Computed values

[r2SCAN] CaSn0.75Ru0.25O3 (Pnma), random alloy: average nearest-neighbor distance d(Sn–O) = 2.06 Å, average nearest-neighbor distance d(Ru–O) = 2.01 Å
[r2SCAN] Zr5Ge0.75Ir2.25 (P63/mcm), random alloy: average nearest-neighbor distance d(Zr–Ge) = 2.91 Å, average nearest-neighbor distance d(Zr–Ir) = 2.88 Å, mean nearest-neighbour Ge–Ge distance = 3.39 Å, average nearest-neighbor distance d(Ge–Ir) = 3.42 Å, mean nearest-neighbour Ir–Ir distance = 3.19 Å
[r2SCAN] Hf0.625Zr0.375O2 (Pbca), chemically disordered alloy: average nearest-neighbor distance d(Hf–O) = 2.15 Å, average nearest-neighbor distance d(Zr–O) = 2.16 Å
[r2SCAN+U] Ca0.5Sr0.5V4O9 (P4/n), random alloy: average nearest-neighbor distance d(Ca–O) = 2.45 Å, average nearest-neighbor distance d(Sr–O) = 2.56 Å
[r2SCAN] Lu0.875Gd0.125TaO4 (P2/c), chemically disordered alloy: average nearest-neighbor distance d(Lu–O) = 2.34 Å, average nearest-neighbor distance d(Gd–O) = 2.39 Å
[r2SCAN] Si0.733Ir0.267C (F-43m), chemically disordered alloy: average nearest-neighbor distance d(Si–C) = 1.89 Å, average nearest-neighbor distance d(Ir–C) = 2.01 Å
[r2SCAN] Zn0.875Ni0.125O (P63mc), random alloy: average nearest-neighbor distance d(Zn–O) = 1.97 Å, average nearest-neighbor distance d(Ni–O) = 1.97 Å
[r2SCAN] Cu2ZnGe0.25Sn0.75S4 (I-42m), random alloy: average nearest-neighbor distance d(Ge–S) = 2.27 Å, average nearest-neighbor distance d(Sn–S) = 2.43 Å
[r2SCAN+rVV10] CuAl0.5Ga0.5Te2 (I-42d), random alloy: average nearest-neighbor distance d(Al–Te) = 2.63 Å, average nearest-neighbor distance d(Ga–Te) = 2.64 Å
[r2SCAN+rVV10] InP0.244As0.756 (F-43m), random alloy: average nearest-neighbor distance d(In–P) = 2.56 Å, average nearest-neighbor distance d(In–As) = 2.63 Å
[r2SCAN+rVV10] SnTe0.5Sb0.5 (Fm-3m), chemically disordered alloy: average nearest-neighbor distance d(Sn–Te) = 3.13 Å, average nearest-neighbor distance d(Sn–Sb) = 3.06 Å
[r2SCAN+U] CaCu3Mn2Ti2O12 (Im-3), random alloy: average nearest-neighbor distance d(Mn–O) = 1.91 Å, average nearest-neighbor distance d(Ti–O) = 1.96 Å